At the HSE06+SOC level, holes in SnAs4Se7 (space group P-3m1) shows a thermoelectric power (TEP) at room temperature with doping of 1e+18 per cubic centimetre of 541 μV/K, a thermoelectric power (TEP) at room temperature with doping of 1e+19 per cubic centimetre of 342 μV/K and a thermoelectric power (TEP) at room temperature with doping of 1e+20 per cubic centimetre of 138 μV/K.
At the r2SCAN+SOC level, hole transport in C14H6AgN7O3 (space group #8) shows a thermoelectric power (TEP) at room temperature with doping of 1e+18 per cubic centimetre of 689 μV/K, a thermoelectric power (TEP) at room temperature with doping of 1e+19 per cubic centimetre of 490 μV/K, a thermoelectric power (TEP) at room temperature with doping of 1e+20 per cubic centimetre of 290 μV/K and a thermoelectric power (TEP) at room temperature with doping of 1e+21 per cubic centimetre of 74 μV/K.
At the r2SCAN+SOC level, free carriers (electrons) in CuAuSe4 (space group #11) (remark: The undoped crystal's own electrons and holes change the coefficient by 10 μV/K or more up to 10¹⁸ per cm³ at 300 K, up to 10¹⁹ at 600 K and up to 10²⁰ at 900 K, and the second set's often at heavier doping and lower temperature too. Those values hang on the gap, and on giving electrons and holes the same relaxation time. r2SCAN usually makes a gap too narrow. HSE06 gives these bands a gap of 0.52 eV) shows a thermoelectric power (TEP) at room temperature with doping of 1e+18 per cubic centimetre of -162 μV/K, a thermoelectric power (TEP) at room temperature with doping of 1e+19 per cubic centimetre of -215 μV/K and a thermoelectric power (TEP) at room temperature with doping of 1e+20 per cubic centimetre of -69 μV/K.
According to HSE06+SOC, electrons in K3(SeO4)F (space group I4/mcm) has a thermoelectric power (TEP) at room temperature with doping of 1e+18 per cubic centimetre of -425 μV/K, a thermoelectric power (TEP) at room temperature with doping of 1e+19 per cubic centimetre of -233 μV/K and a thermoelectric power (TEP) at room temperature with doping of 1e+20 per cubic centimetre of -81 μV/K.
At the r2SCAN+SOC level, free carriers (electrons) in pseudowollastonite-type strontium metasilicate shows a thermoelectric power (TEP) at room temperature with doping of 1e+18 per cubic centimetre of -397 μV/K, a thermoelectric power (TEP) at room temperature with doping of 1e+19 per cubic centimetre of -207 μV/K and a thermoelectric power (TEP) at room temperature with doping of 1e+20 per cubic centimetre of -65 μV/K.
According to r2SCAN+SOC, free carriers (electrons) in AgAlS2 (silver aluminum sulfide) (space group #166) has a thermoelectric power (TEP) at room temperature with doping of 1e+18 per cubic centimetre of -520 μV/K, a thermoelectric power (TEP) at room temperature with doping of 1e+19 per cubic centimetre of -323 μV/K, a thermoelectric power (TEP) at room temperature with doping of 1e+20 per cubic centimetre of -144 μV/K and a thermoelectric power (TEP) at room temperature with doping of 1e+21 per cubic centimetre of -37 μV/K.
According to HSE06+SOC, free carriers (electrons) in Pt3Sb (space group #139) has a thermoelectric power (TEP) at room temperature with doping of 1e+18 per cubic centimetre of -5 μV/K, a thermoelectric power (TEP) at room temperature with doping of 1e+19 per cubic centimetre of -5 μV/K, a thermoelectric power (TEP) at room temperature with doping of 1e+20 per cubic centimetre of -5 μV/K and a thermoelectric power (TEP) at room temperature with doping of 1e+21 per cubic centimetre of -3 μV/K.
According to r2SCAN+SOC, hole transport in titanite-type CaAlSiO4F has a thermoelectric power (TEP) at room temperature with doping of 1e+18 per cubic centimetre of 668 μV/K, a thermoelectric power (TEP) at room temperature with doping of 1e+19 per cubic centimetre of 470 μV/K, a thermoelectric power (TEP) at room temperature with doping of 1e+20 per cubic centimetre of 278 μV/K and a thermoelectric power (TEP) at room temperature with doping of 1e+21 per cubic centimetre of 125 μV/K.
At the HSE06+SOC level, hole transport in Ba5As2OS (space group #36) shows a thermoelectric power (TEP) at room temperature with doping of 1e+18 per cubic centimetre of 414 μV/K, a thermoelectric power (TEP) at room temperature with doping of 1e+19 per cubic centimetre of 223 μV/K, a thermoelectric power (TEP) at room temperature with doping of 1e+20 per cubic centimetre of 76 μV/K and a thermoelectric power (TEP) at room temperature with doping of 1e+21 per cubic centimetre of 18 μV/K.
At the r2SCAN+SOC level, holes in Cu2CdSiSe2S2 (space group C2) (remark: The undoped crystal's own electrons and holes change the coefficient by 10 μV/K or more up to 10¹⁸ per cm³ at 900 K, and the second set's often at heavier doping and lower temperature too. Those values hang on the gap, and on giving electrons and holes the same relaxation time. r2SCAN usually makes a gap too narrow. HSE06 gives these bands a gap of 1.85 eV) shows a thermoelectric power (TEP) at room temperature with doping of 1e+18 per cubic centimetre of 590 μV/K, a thermoelectric power (TEP) at room temperature with doping of 1e+19 per cubic centimetre of 395 μV/K, a thermoelectric power (TEP) at room temperature with doping of 1e+20 per cubic centimetre of 218 μV/K and a thermoelectric power (TEP) at room temperature with doping of 1e+21 per cubic centimetre of 102 μV/K.
At the r2SCAN+SOC level, hole transport in LaYO2Se (space group #11) shows a thermoelectric power (TEP) at room temperature with doping of 1e+18 per cubic centimetre of 534 μV/K, a thermoelectric power (TEP) at room temperature with doping of 1e+19 per cubic centimetre of 337 μV/K, a thermoelectric power (TEP) at room temperature with doping of 1e+20 per cubic centimetre of 158 μV/K and a thermoelectric power (TEP) at room temperature with doping of 1e+21 per cubic centimetre of 42 μV/K.
According to HSE06+SOC, free carriers (electrons) in cinnabar (mercury sulfide) (space group #154) has a thermoelectric power (TEP) at room temperature with doping of 1e+18 per cubic centimetre of -411 μV/K, a thermoelectric power (TEP) at room temperature with doping of 1e+19 per cubic centimetre of -218 μV/K and a thermoelectric power (TEP) at room temperature with doping of 1e+20 per cubic centimetre of -65 μV/K.